Simulation summary

With HSE, we obtain for BaCaRuBO6 (F-43m) (remark: not the ground state) a cell volume of 417.8 Å³, a number of formula units Z of 4 and a volume per atom of 10.44 Å³.

Calculations on ZnBeSiO4 (R3) with r²SCAN yield a cell volume (hexagonal axes, 126 atoms) of 1314 Å³.